First-principles data

Within SevenNet-l3i5 (machine-learned potential), PbTiO2Se in P4mm is found to have a unit-cell volume of 91.75 Å³ and a number of atoms in the cell of 5. YAlO3 in R-3c was studied in r²SCAN, where its cell volume V (hexagonal axes, 30 atoms) equals 302.9 Å³ and its volume per atom equals 10.10 Å³. Within GGA-PBE, hexagonal diamond Sn in P6_3/mmc is found to have a unit cell volume of 146.9 Å³ and a number of atoms in the cell of 4. Sr2Ru4Si3Ge in Amm2 was studied in r²SCAN, where its cell volume equals 371.6 Å³ and its number of formula units Z equals 2. Within GGA-PBE, HfZrS4 in P2_1/m is found to have a cell volume of 244.6 Å³ and a number of atoms in the cell of 12. Within GGA-PBEsol, BiScAl2O6 in R3 is found to have a cell volume V (hexagonal axes) of 311.3 Å³, a number of formula units Z of 3 and a volume per atom of 10.38 Å³. CuAlBO4 in Pnma was studied in r2SCAN+U, where its volume of the conventional unit cell (28 atoms) equals 244.2 Å³. LaGaAl2O6 in R3 was studied in GGA-PBE, where its volume of the conventional unit cell (hexagonal axes) equals 321.9 Å³ and its number of atoms in the cell equals 30. Y2Ni4Ge2SbAs in Amm2 was studied in HSE06, where its cell volume V equals 333.5 Å³ and its number of formula units Z equals 2. Ba2HgMoO6 in R-3 was studied in r²SCAN, where its unit cell volume (hexagonal axes) equals 450.0 Å³ and its number of atoms in the cell equals 30. NiRu3Co4 in C222 was studied in r2SCAN+rVV10, where its conventional cell volume (Z = 2) equals 190.4 Å³ and its volume per atom equals 11.90 Å³. Within r2SCAN+rVV10, LiAlHO in P2/m is found to have a volume of the conventional unit cell (Z = 16) of 586.9 Å³.